## Ba$_{3}$GeO$_{5}$ (I4/mcm)
r2SCAN (on a learned potential's structures, which DFT didn't relax again where its forces were small, with any size correction from that potential's own relaxations) results
remark: here with no correction for the supercell's size
copper interstitial migration energy along the most favorable pathway: 0.61 eV